Q: What does HISS give for TaMoC₂ (tantalum molybdenum carbide) (P-6, hexagonal) (in the TaNbC₂ lattice)?
A: The density of states within about 0.4 eV of the Fermi energy is 0.276 states/eV per atom.